Computed values

Compound; Symmetry; Case; Method; Remark; Result
ZrMo2O8 (zirconium molybdenum oxide); C2/m; O_i center, in the growth that favours it most; r2SCAN+rVV10 with HSE06 band edges; -; formation energy with Fermi level at valence band top (charge -2) 7.63 eV
ordered inverse spinel Mg2TiO4; -; Al_Ti center, in the growth that favours it most; r2SCAN with HSE06 band edges; -; "formation energy with Fermi level at valence band top (charge +1) 0.96 eV; formation energy with Fermi level at valence band top (charge 0) 1.92 eV; formation energy with Fermi level at valence band top (charge -1) 3.12 eV"
marcasite FeS2; -; Br_S center, in the growth that favours it most; r2SCAN with HSE06 band edges; -; "formation energy with Fermi level at valence band top (charge +1) 1.62 eV; formation energy with Fermi level at valence band top (charge 0) 2.94 eV; formation energy with Fermi level at valence band top (charge -1) 4.76 eV; formation energy with Fermi level at valence band top (charge -2) 7.20 eV"
Cd3BeSe4; P-43m; N on Se's site, in the growth that favours it most; r2SCAN+rVV10 with HSE06 band edges; further charges may be stable; "formation energy with Fermi level at valence band top (charge +1) 3.87 eV; formation energy with Fermi level at valence band top (charge 0) 3.82 eV; formation energy with Fermi level at valence band top (charge -1) 4.09 eV"
X1 phase Y2SiO5; -; Si_i center, in the growth that favours it most; r2SCAN with HSE06 band edges; further charges may be stable; "formation energy with Fermi level at valence band top (charge -2) 15.90 eV; formation energy with Fermi level at valence band top (charge -3) 21.78 eV; formation energy with Fermi level at valence band top (charge -4) 27.80 eV"
NaCuZrS3 (sodium copper zirconium sulfide); Cmcm; V_S center, site 8f at 0 0.37 0.56, in the growth that favours it most; r2SCAN with HSE06 band edges; -; "formation energy with Fermi level at valence band top (charge +2) 0.15 eV; formation energy with Fermi level at valence band top (charge 0) 2.42 eV"
GaAl2Sb3 (gallium aluminum antimonide); Cc; H_i center, in the growth that favours it most; r2SCAN+rVV10 with HSE06 band edges; -; "formation energy with Fermi level at valence band top (charge +1) 1.45 eV; formation energy with Fermi level at valence band top (charge -1) 2.38 eV"
Ca4SiN4; P21/c; Li_Ca center, site 4e at 0.35 0.65 0.23, in the growth that favours it most; r2SCAN with HSE06 band edges; -; "formation energy with Fermi level at valence band top (charge +1) 2.19 eV; formation energy with Fermi level at valence band top (charge 0) 1.88 eV; formation energy with Fermi level at valence band top (charge -1) 2.59 eV"
Ba3HfF10 (barium hafnium fluoride); Cmcm; Hf_Ba center, site 4c at 0 0.11 0.25, in the growth that favours it most; r2SCAN with HSE06 band edges; -; "formation energy with Fermi level at valence band top (charge +2) -11.71 eV; formation energy with Fermi level at valence band top (charge +1) -4.05 eV; formation energy with Fermi level at valence band top (charge 0) 2.88 eV; formation energy with Fermi level at valence band top (charge -1) 10.99 eV; formation energy with Fermi level at valence band top (charge -2) 19.60 eV"
RuAsSe; P21; Cl_Se center, site 2a at 0.35 0.88 0.88, in the growth that favours it most; r2SCAN with HSE06 band edges; further charges may be stable; "formation energy with Fermi level at valence band top (charge +1) 0.11 eV; formation energy with Fermi level at valence band top (charge 0) 1.49 eV"
Bi2TeS2; R3m; H_i center, in the growth that favours it most; r2SCAN+rVV10 with HSE06 band edges; -; "formation energy with Fermi level at valence band top (charge +1) 0.15 eV; formation energy with Fermi level at valence band top (charge 0) 1.31 eV; formation energy with Fermi level at valence band top (charge -1) 2.55 eV"
beta-Sr2SiO4; P21/c; La on Sr's site, site 4e at 0.31 0.16 0.08, in the growth that favours it most; r2SCAN with HSE06 band edges; further charges may be stable; formation energy with Fermi level at valence band top (charge +1) -3.81 eV
Zr2N2Se; P63/mmc; O on N's site, in the growth that favours it most; r2SCAN with HSE06 band edges; "further charges may be stable; Its formation energy is below zero at every Fermi level, so either the crystal takes up this defect in bulk, or a competing phase that would limit it isn't listed"; formation energy with Fermi level at valence band top (charge +1) -1.44 eV
Cu2CdSnSe2S2; Fmm2; Al_Sn center, in the growth that favours it most; r2SCAN with HSE06 band edges; -; "formation energy with Fermi level at valence band top (charge 0) 1.01 eV; formation energy with Fermi level at valence band top (charge -1) 1.06 eV"
β-KBiS2; -; Ni_Bi center, in the growth that favours it most; r2SCAN+rVV10 with HSE06 band edges; further charges may be stable; formation energy with Fermi level at valence band top (charge -3) 6.96 eV
Cu2P7 (copper phosphide); C2/m; N_P center, site 8j at 0.12 0.34 0.17, in the growth that favours it most; r2SCAN with HSE06 band edges; -; "formation energy with Fermi level at valence band top (charge 0) 1.54 eV; formation energy with Fermi level at valence band top (charge -1) 2.73 eV; formation energy with Fermi level at valence band top (charge -2) 4.10 eV"
BaGa2Se4 (barium gallium selenide); Cccm; V_Ga center, in the growth that favours it most; r2SCAN+rVV10 with HSE06 band edges; -; "formation energy with Fermi level at valence band top (charge +3) 0.96 eV; formation energy with Fermi level at valence band top (charge +2) 0.87 eV; formation energy with Fermi level at valence band top (charge +1) 1.47 eV; formation energy with Fermi level at valence band top (charge 0) 2.42 eV; formation energy with Fermi level at valence band top (charge -1) 3.60 eV; formation energy with Fermi level at valence band top (charge -2) 5.40 eV"
orthorhombic perovskite LaInO3; -; La_In center, in the growth that favours it most; r2SCAN with HSE06 band edges; -; "formation energy with Fermi level at valence band top (charge +2) 0.99 eV; formation energy with Fermi level at valence band top (charge 0) 1.17 eV"
NaLi3SiO4; I41/a; H_i center, in the growth that favours it most; r2SCAN with HSE06 band edges; -; "formation energy with Fermi level at valence band top (charge +1) -1.69 eV; formation energy with Fermi level at valence band top (charge 0) 3.44 eV; formation energy with Fermi level at valence band top (charge -1) 7.02 eV"
MgCN2; R-3m; O on N's site, in the growth that favours it most; r2SCAN with HSE06 band edges; -; "formation energy with Fermi level at valence band top (charge +1) 0.58 eV; formation energy with Fermi level at valence band top (charge 0) 3.61 eV; formation energy with Fermi level at valence band top (charge -1) 6.79 eV; formation energy with Fermi level at valence band top (charge -2) 11.30 eV; formation energy with Fermi level at valence band top (charge -3) 16.43 eV"
Ca3(BO3)2; R-3c; Ge_B center, in the growth that favours it most; r2SCAN with HSE06 band edges; further charges may be stable; "formation energy with Fermi level at valence band top (charge +1) -0.20 eV; formation energy with Fermi level at valence band top (charge 0) 2.19 eV; formation energy with Fermi level at valence band top (charge -1) 5.40 eV"
Ca3Si8P14; P21/c; N_P center, site 4e at 0.42 0.68 0.72, in the growth that favours it most; r2SCAN with HSE06 band edges; -; "formation energy with Fermi level at valence band top (charge +1) 1.65 eV; formation energy with Fermi level at valence band top (charge 0) 1.67 eV; formation energy with Fermi level at valence band top (charge -2) 4.65 eV"
Tb3CuSiSe7; P63; Zr_Tb center, in the growth that favours it most; r2SCAN with HSE06 band edges; -; "formation energy with Fermi level at valence band top (charge +1) -0.27 eV; formation energy with Fermi level at valence band top (charge 0) 1.36 eV; formation energy with Fermi level at valence band top (charge -1) 3.70 eV"
KPO3; P21/c; H_i center, in the growth that favours it most; r2SCAN with HSE06 band edges; -; "formation energy with Fermi level at valence band top (charge +1) -2.48 eV; formation energy with Fermi level at valence band top (charge -1) 6.14 eV"